DFT results

Calculations on LuScMn3FeC4 (C2) with SOGGA11 yield a cell volume (20 atoms) of 224.9 Å³.
With r2SCAN, we obtain for In₃MgCaSr₃ (R3m) a cell volume (hexagonal axes, Z = 3) of 783.9 Å³ and a volume per atom of 32.66 Å³.
With HSE06, we obtain for RuTa₂Zr (P4mm) a cell volume (Z = 1) of 71.05 Å³.
With r2SCAN, we obtain for Zr2CS MAX phase (P63/mmc) a cell volume of 124.1 Å³, a number of formula units Z of 2 and a volume per atom of 15.51 Å³.